Calculated properties

At the r2SCAN shifted to the HSE06 gap + SOC level, K5NaI6 (C2/m, No. 12) shows a direct absorption onset at α = 1 μm⁻¹ of 4.66 eV, a theoretical blueshift of the absorption onset from the bandgap of 0.05 eV, a direct absorption onset at α = 10 μm⁻¹ of 5.73 eV, a direct absorption coefficient at 589 nm of 0.00 per μm and an ideal solar cell efficiency η (thickness L = 0.5 μm, direct absorption) of 0.0 %.
According to r2SCAN shifted to the HSE06 gap, Cs3MnO3 (P-1) has a direct absorption onset at α = 1 μm⁻¹ of 3.26 eV, a theoretical blueshift of the absorption onset from the bandgap of 0.13 eV, a direct absorption onset at α = 10 μm⁻¹ of 4.26 eV, a direct absorption coefficient at 589 nm of 0.00 per μm and an ideal solar cell efficiency η (thickness L = 0.5 μm, direct absorption) of 2.3 %.